Formula; Space group; Method; Volume of the unit cell (Z = 2) [Å³]
CsZn2I5; C2; HSE06; 722.9